| Crystal | Space group | Method | Remark | Result |
|---|---|---|---|---|
| Ti2PbN | R-3m | DFT (r2SCAN) | - | conventional cell volume (hexagonal axes, 12 atoms) 183.9 Å³ |
| fcc Li | - | revPBE | - | unit-cell volume (4 atoms) 84.60 Å³ |
| Mg2ZrCu | P4/nmm | DFT (r2SCAN) | - | unit cell volume (Z = 2) 156.8 Å³; volume per atom 19.60 Å³ |
| monoclinic Au<sub>3</sub>I<sub>2</sub>Br | C2/m | optB86b-vdW | - | unit cell volume 765.4 Å³; number of formula units Z 4 |
| Ru15InB24 | P3m1 | DFT (r2SCAN) | - | volume of the conventional unit cell (40 atoms) 382.0 Å³ |
| fcc Rh | - | DFT (r2SCAN) | - | cell volume V 55.06 Å³; number of atoms in the cell 4 |
| orthorhombic EuPdPb | Pnma | PBE+U | - | unit-cell volume 313.7 Å³; number of formula units Z 4; volume per atom 26.14 Å³ |
| PdCrSbO6 | P42nm | r2SCAN+U | - | conventional cell volume (18 atoms) 193.1 Å³ |
| tetragonal LaTa<sub>2</sub>Ir<sub>2</sub> | I4/mmm | vdW-DF2 | - | unit-cell volume 228.0 Å³; number of atoms in the cell 10; volume per atom 22.80 Å³ |
| tetragonal NaInSi<sub>2</sub>As<sub>4</sub> | I-4 | r2SCAN+rVV10 | - | conventional cell volume 387.7 Å³; number of atoms in the cell 16; volume per atom 24.23 Å³ |
| AuCu2Hg | I-4m2 | r2SCAN+SOC | - | cell volume V 122.0 Å³; number of atoms in the cell 8 |
| Ta4AlC3 | P63/mmc | optB88-vdW | - | volume of the conventional unit cell (16 atoms) 205.8 Å³; volume per atom 12.86 Å³ |
| monoclinic Ni<sub>3</sub>Cu<sub>2</sub>Ag<sub>3</sub>Sn<sub>4</sub> | P2/m | MACE-MPA-0 (machine-learned potential) | - | unit cell volume (Z = 1) 213.9 Å³ |
| rhombohedral CsInO<sub>2</sub> | R3m | PET-OMAD-S+D3(BJ) (machine-learned potential) | - | volume of the unit cell (hexagonal axes, 12 atoms) 195.6 Å³ |
| w-BN | - | DFT-LDA | - | unit cell volume (4 atoms) 22.99 Å³ |
| trigonal Al<sub>3</sub>NAs<sub>2</sub> | P3m1 | MACE-MPA-0 (machine-learned potential) | - | conventional cell volume 111.2 Å³; number of formula units Z 1; volume per atom 18.53 Å³ |
| MoSi2C3 | P3m1 | PET-OMat-S (machine-learned potential) | - | volume of the conventional unit cell 67.40 Å³; number of atoms in the cell 6 |
| F2 K3 N4 Rb1 | No. 8 | PET-MAD-S 1.6 (machine-learned potential) | - | unit-cell volume 381.1 Å³; number of formula units Z 2 |
| hexagonal Co<sub>4</sub>InAl | P-6m2 | PET-OMat-S (machine-learned potential) | - | volume of the conventional unit cell 77.78 Å³; number of formula units Z 1 |
| Ba2LuBiO6 | Fm-3m | DFT (PBEsol) | - | unit cell volume (Z = 4) 613.5 Å³; volume per atom 15.34 Å³ |
| monoclinic WCoRu<sub>3</sub> | Cm | DFT (PBEsol) | - | unit cell volume (10 atoms) 132.1 Å³ |
| monoclinic C<sub>6</sub>H<sub>3</sub>F<sub>3</sub> | C2/c | HSE06+D3 | - | unit-cell volume (Z = 4) 530.8 Å³ |
| orthorhombic In<sub>2</sub>AlBAs<sub>4</sub> | Amm2 | DFT-LDA | - | volume of the unit cell 356.1 Å³; number of atoms in the cell 16; volume per atom 22.26 Å³ |
| cubic ErYInCd | F-43m | DFT (PBEsol) | - | conventional cell volume (16 atoms) 406.9 Å³ |
| cubic ZnSe | - | DFT (PBEsol) | - | unit cell volume 178.5 Å³; number of formula units Z 4; volume per atom 22.31 Å³ |
| tetragonal In<sub>2</sub>Al<sub>3</sub>As<sub>5</sub> | I-4m2 | DFT-LDA | - | unit cell volume 484.6 Å³; number of formula units Z 2 |
| orthorhombic Mn<sub>4</sub>GaIn | Cmmm | SevenNet-l3i5 (machine-learned potential) | doubtful: it relaxed to a cell whose proportions differ from the given one's by over 8% | cell volume V (12 atoms) 162.8 Å³; volume per atom 13.56 Å³ |
| MoB2O6 | Cm | DFT (r2SCAN) | - | unit-cell volume (18 atoms) 230.2 Å³; volume per atom 12.79 Å³ |
| FeRhO2(SO4) | P21/c | r2SCAN+U+rVV10 | - | unit-cell volume 767.5 Å³; number of formula units Z 8 |
| rhombohedral LiN<sub>3</sub> | R-3m | DFT-LDA | - | unit cell volume (hexagonal axes) 121.4 Å³; number of formula units Z 3; volume per atom 10.11 Å³ |
| monoclinic Cu<sub>3</sub>AsTe<sub>4</sub> | Pm | DFT (r2SCAN) | - | unit cell volume 213.5 Å³; number of atoms in the cell 8; volume per atom 26.69 Å³ |
| tetragonal V<sub>2</sub>MoO<sub>6</sub> | P4<sub>2</sub>/mnm | MACE-MPA-0 (machine-learned potential) | doubtful: it relaxed to a cell whose proportions differ from the given one's by over 8% | unit-cell volume 197.3 Å³; number of formula units Z 2; volume per atom 10.96 Å³ |